DFT results

At the PET-OMAD-S (machine-learned potential) level, Sc2O2Te in P-3m1 shows a lowest optical phonon at the zone centre (negative if imaginary) of 111.2 cm⁻¹, a mean linear thermal expansion coefficient at 300 K of 10.72 10⁻⁶/K, a thermal expansion coefficient across the c axis at 300 K of 5.845 10⁻⁶/K, a thermal expansion coefficient along the c axis at 300 K of 20.48 10⁻⁶/K, a mean Grüneisen parameter at 300 K of 1.742 and a heat capacity at constant pressure at 300 K of 107.45 J/(mol K).

At the r2SCAN+rVV10 level, amorphous Se75S16Ge9 (remark: a learned potential made the glass) shows a vibrational entropy at 300 K of 5.00 k_B per atom and a zero-point energy of 28.4 meV/atom.